Q: What does PET-MAD-S 1.6 (machine-learned potential) give for Mo₂RhCo (Pmmm, No. 47) (uniaxial strain ε = +1.2% along [001])?
A: The strain-induced change in total energy is 1.953 meV atom⁻¹ and the axial stress under uniaxial loading (tensile positive) is 3.631 GPa.

Task: estimate the PET-OMat-S (machine-learned potential) result for chalcopyrite silver gallium ditelluride (under biaxial strain of -1.5% in the (110) plane).
Answer: strain-induced change in total energy 3.019 meV atom⁻¹ and half-trace of the in-plane stress tensor (compression negative) -0.993 GPa

Q: What does MS2 give for MgCdO2 (R-3m) (+1% biaxial strain in the (0001) plane)?
A: The strain-induced change in total energy is 1.750 meV atom⁻¹ and the half-trace of the in-plane stress tensor (compression negative) is 2.763 GPa.

Q: What does PET-OMat-S (machine-learned potential) give for zinc telluride (ZnTe) (uniaxial strain ε = -1.2% along [001])?
A: The strain-induced change in total energy is 0.334 meV atom⁻¹ and the axial stress under uniaxial loading (tensile positive) is -0.335 GPa.